Task: estimate the PET-OMat-S (machine-learned potential) result for YSc3InN5 (space group Cmmm, #65).
Answer: conventional cell volume 502.3 Å³ and number of atoms in the cell 40

Q: What does PBE give for monoclinic nickel tungsten oxide?
A: The conventional cell volume is 130.7 Å³ and the number of atoms in the cell is 12.

Task: estimate the optB88-vdW result for Cs2PdBr3Cl (space group Amm2, #38).
Answer: conventional cell volume 563.9 Å³ and number of atoms in the cell 14

Task: estimate the HSE06 result for MoPt4Ni4 (space group I4/mmm).
Answer: conventional cell volume 238.2 Å³ and number of atoms in the cell 18

Q: What does EAM (force field) give for Fe2PtPd3Ni6 (space group Pmm2, #25)?
A: The conventional cell volume (Z = 1) is 148.4 Å³.

Task: estimate the r²SCAN result for PdBe4Zn (space group Pmma).
Answer: conventional cell volume (12 atoms) 117.7 Å³

Task: estimate the MACE-MPA-0 (machine-learned potential) result for W2CoPtSi2 (space group R-3m, #166) (remark: doubtful: it relaxed to a cell whose proportions differ from the given one's by over 8%).
Answer: conventional cell volume (hexagonal axes, Z = 3) 285.9 Å³ and volume per atom 15.88 Å³

Task: estimate the r²SCAN result for NaLiCrO4 (space group Cmcm, #63).
Answer: conventional cell volume (Z = 4) 336.6 Å³

Task: estimate the MACE-MPA-0 (machine-learned potential) result for BaInSnH (space group P3m1).
Answer: conventional cell volume (Z = 1) 106.2 Å³

Task: estimate the HSE06 result for SbCrF6 (space group R-3, #148) (remark: doubtful: it relaxed to a cell whose proportions differ from the given one's by over 8%).
Answer: conventional cell volume (hexagonal axes, Z = 3) 393.6 Å³

Q: What does PBEsol give for Sn (space group Imma)?
A: The conventional cell volume is 106.8 Å³ and the number of atoms in the cell is 4.

Task: estimate the r²SCAN result for Nb2V2C3 (space group C2/m).
Answer: conventional cell volume (Z = 2) 159.6 Å³ and volume per atom 11.40 Å³

Q: What does r2SCAN+rVV10 give for NaY2Rh2O7 (space group Cmc21, #36)?
A: The conventional cell volume (48 atoms) is 572.2 Å³.

Task: estimate the PBEsol result for Y3Sc2Al3O12 (space group Ia-3d).
Answer: conventional cell volume (Z = 8) 1858 Å³ and volume per atom 11.61 Å³

Task: estimate the PBE result for BaFe4B (space group Pnma).
Answer: conventional cell volume (24 atoms) 350.2 Å³

Q: What does PBEsol give for Sc8In2AlGa (space group Imm2, #44)?
A: The conventional cell volume is 510.9 Å³ and the number of formula units Z is 2.

Q: What does TPSS give for LiBi (space group Pm-3m, #221)?
A: The conventional cell volume (Z = 1) is 45.99 Å³.

Task: estimate the LDA result for SrZn2Al2 (space group P4/mmm, #123).
Answer: conventional cell volume 95.78 Å³ and number of formula units Z 1

Q: What does r²SCAN give for CaMgPd2Ga2 (space group P-3m1, #164)?
A: The conventional cell volume (Z = 1) is 114.4 Å³.

Q: What does SevenNet-0 (machine-learned potential) give for Cu4SnSiO8 (space group P2/m)?
A: The conventional cell volume (14 atoms) is 156.8 Å³.

Task: estimate the SevenNet-0 (machine-learned potential) result for hcp Pt (space group P63/mmc).
Answer: conventional cell volume (2 atoms) 31.47 Å³ and volume per atom 15.74 Å³

Q: What does HSE06 give for Cs2K2NiO4 (space group Cm, #8)?
A: The conventional cell volume is 391.8 Å³ and the number of atoms in the cell is 18.

Q: What does RPBE give for Ta (space group Im-3m)?
A: The conventional cell volume (2 atoms) is 37.22 Å³ and the volume per atom is 18.61 Å³.

Task: estimate the r2SCAN-L result for ZrPt8 (space group I4/mmm).
Answer: conventional cell volume (18 atoms) 289.8 Å³